Computed values

crystal  symmetry  case  functional  remark  result
orthorhombic magnesium manganese orthosilicate (MgMnSiO4)  Pnma  -  HSE06  -  maximum magnitude of the atomic-sphere moment μ(Mn) 4.25 Bohr magnetons
Nb5Al3  I4/mcm  -  r2SCAN  -  volume-normalised absorption cross-section of a small spherical particle in water over 400–700 nm 12 μm²/μm³; volume-normalised absorption cross-section of a small spherical particle in water over 700–1350 nm 4.4 μm²/μm³
orthorhombic SnPbGe2  Pmc21  (001) biaxial strain, ε = -1.6%  PBEsol  -  frequency of the lowest Γ-point optical mode (negative values denote imaginary frequencies) 22.93 1/cm
orthorhombic Ti2VB2  Immm  -  r2SCAN  -  plasma energy ħω_p 3.29 eV; Fermi velocity v_F (rms) 2.92 ×10⁵ m/s; bulk resistivity × electron mean free path 14.8 ×10⁻¹⁶ Ω m²; smallest intraband plasma frequency 2.53 eV; Drude plasma energy (maximum over directions) 3.88 eV; product of resistivity and electron mean free path along the most favourable axis 10.9 ×10⁻¹⁶ Ω m²
WSi2 on top of GaSb(110)  -  -  r2SCAN  -  interface energy 1.89 J/m²
Ca3IrAl3Ge2  P-62m  -  r2SCAN  -  magnitude of C_Q(Al) 7.53 MHz; highest pure quadrupole resonance frequency of aluminum 2.15 MHz; principal EFG component V_zz at the Ge site -13.7 ×10²¹ V/m²; asymmetry parameter η of the Ge EFG tensor 0.00; magnitude of C_Q(Ge) 64.7 MHz; highest pure quadrupole resonance frequency of germanium 10.8 MHz
sulvanite-type Cu3TaTe4(110) deposited on cubic Y3Al5O12(110)  -  -  r²SCAN+rVV10 with HSE06 band edges  -  VBO (Cu3TaTe4 relative to Y3Al5O12) 2.60 eV; CBO (Cu3TaTe4 relative to Y3Al5O12) -2.01 eV
trigonal NaInGeF6  P312  in the NaInSnF6 lattice  HSE06+BSE  -  electron–hole binding energy of the lowest direct excitonic state 1.124 eV; energy of the first bright exciton 4.042 eV; index of refraction at 589 nm (excitons included) 1.719
Ga3AlBP5  R3m  -  PBEsol  -  frequency of the lowest Γ-point optical mode (negative values denote imaginary frequencies) 60.18 1/cm
monoclinic C4H6CaN6O8P2  P21/c  -  r²SCAN+rVV10  -  highest lattice vibrational frequency 3411 1/cm; highest zone-center longitudinal optical phonon frequency 3411 1/cm; mean vibrational frequency 892 1/cm; Debye temperature θ_D from the average phonon frequency 1711 K; maximum phonon gap width Δω_max 1354 1/cm; ZPE 165.9 meV atom⁻¹
zircon-type hafnium orthosilicate  -  phosphorus–phosphorus defect pair (P_Si–P_Si)  PBE0  some electrons of P_Si–P_Si(-4) may be the host's own; P_Si–P_Si(-4) may not be converged; some electrons of P_Si(-3) may be the host's own  pairing energy for P_Si^{3-} + P_Si^{-} → (P_Si-P_Si)^{4-} (positive means attraction) -0.28 eV
rhombohedral Ba4Cr2WMoO12  R-3m  -  r²SCAN+U shifted to the HSE06 gap  -  computed E_onset − E_g 0.57 eV; lowest photon energy with direct absorption coefficient α_dir ≥ 10 μm⁻¹ 2.27 eV; linear absorption coefficient (direct transitions, 589 nm) 3.0 per μm; ideal solar conversion efficiency of a 0.5 micron thick PV cell without phonon-assisted absorption 13.8 %
BaAgCuSb2  -  (100) thin film, ~7 Å thick, indexed on the ordered crystal's axes, outermost Cu replaced by Li  HISS  -  computed bandgap 0.00 eV
orthorhombic W3Mo  Immm  -  PBEsol + SOC  -  ħω_p 7.1 eV; root-mean-square Fermi velocity 0.83 ×10⁶ m/s; density of states at the Fermi level for both spins 0.44 per eV per atom; λ 0.29; transport EPC parameter 0.27; phonon energy ħω where cumulative λ_tr(ω) reaches λ_tr/2 21 meV
tetragonal Ca3Pd2Au  P4/mmm  -  r2SCAN  -  plasma energy ħω_p 5.05 eV; Fermi velocity v_F (rms) 7.90 ×10⁵ m/s; bulk resistivity × electron mean free path 17.5 ×10⁻¹⁶ Ω m²; smallest intraband plasma frequency 4.79 eV; Drude plasma energy (maximum over directions) 5.17 eV; product of resistivity and electron mean free path along the most favourable axis 16.0 ×10⁻¹⁶ Ω m²
orthorhombic Ba4In3Si  Pmm2  -  r2SCAN  -  In–Si nearest-neighbor distance 2.89 Å; In–In nearest-neighbor distance 2.98 Å; Ba–Si nearest-neighbor distance 3.57 Å; Ba–In nearest-neighbor distance 3.58 Å
(10-10) NiAs-type chromium monoselenide surface  -  terminated by Se over 2 Cr  r2SCAN  -  surface formation energy 0.56 J/m²
hexagonal Cr8GaGe3C4  P-6m2  -  r2SCAN  -  maximum local magnetic moment 2.04 Bohr magnetons; volume magnetization μ_0M 0.09 T; absolute value of the spin polarization at E_F 14 %; magnetic energy difference ΔE = E_other − E_FM (lowest-energy other order) -65 meV per magnetic atom
tetragonal Ba4NTe2  I4/mmm  -  r²SCAN+rVV10  -  tellurium 5p occupation number per atom 5.3; Te 5p-band center vs. E_F (occupied states) -3.92 eV
tetragonal copper tungsten selenide (Cu2WSe4)  I-42m  -  r²SCAN+rVV10  -  energy above the ground-state hull 6 meV atom⁻¹; cohesive energy 4.29 eV atom⁻¹; volumetric mass density 6.33 g/cm3; energy of formation including the spin-orbit interaction -0.357 eV atom⁻¹
orthorhombic MgSn2O3  Pnma  -  r2SCAN  -  elastic constant C11 59.1 GPa; elastic constant C12 35.5 GPa; elastic constant C13 22.8 GPa; elastic constant C22 109 GPa; elastic constant C23 71.6 GPa; elastic constant C33 95.8 GPa
TiV  P4/nmm  -  r2SCAN  -  V–V nearest-neighbor distance 2.66 Å; Ti–V nearest-neighbor distance 2.73 Å
(10-14) rhombohedral AgMgF3 surface  R-3c  terminated by F over AgMgF, from the bulk band edges  r2SCAN  -  surface ionization potential (IP) 7.04 eV
tetragonal CsRb2CdH5  I4/mcm  cadmium monovacancy  r²SCAN with HSE06 band edges  -  (2+/0) level relative to the valence band maximum 1.61 eV; (2+/0) level's depth below the conduction band minimum 2.18 eV; (0/2-) level relative to the valence band maximum 2.96 eV; (0/2-) level's depth below the conduction band minimum 0.82 eV